Calculated properties

titanium germanide (Ti3Ge) (I-4, tetragonal), (100) surface plane, Ti-terminated, with Ge and Ti beneath by r2SCAN meta-GGA → work function 3.8 eV
francium cerium copper sulfide (FrCeCuS3) (Cmcm, orthorhombic) by r2SCAN+rVV10 → energy above hull 0.0 meV/atom, density 5.36 g/cm³, formation energy with spin-orbit coupling -1.605 eV/atom
B2 NiMn by r2SCAN meta-GGA → magnetisation μ0M in r2SCAN 2.25 T
Rh3IrCu intermetallic (P-1, triclinic) by r2SCAN meta-GGA → states at the Fermi level per eV per atom of its element (Rh 4d) 1.21, states at the Fermi level per eV per atom of its element (Ir 5d) 1.04, states at the Fermi level per eV per atom of its element (Cu 3d) 0.39
1T-HfSe2 (P-3m1, trigonal), F dopant on a Se site by r2SCAN+rVV10 with HSE06 band edges (remark: further charges may be stable) → transition level above valence band (+1/0) 1.14 eV, transition level below conduction band (+1/0) 0.01 eV
Zn3Te2Se (Cc, monoclinic) by r2SCAN meta-GGA → calculated Kane energy of the transition across the least direct gap 4.41 eV
Mg3Pd6Al intermetallic (P21/m, monoclinic) by r2SCAN meta-GGA → mean Bader charge (Mg) 1.59 e, mean Bader charge (Pd) -1.10 e, mean Bader charge (Al) 1.83 e
Mn3Ni intermetallic (P63/mmc, hexagonal) by r2SCAN meta-GGA → highest mode slope 3.4 cm-1/GPa, highest mode Gruneisen parameter 1.30, least Gruneisen parameter of modes from 50 cm-1 1.0, bulk modulus 112 GPa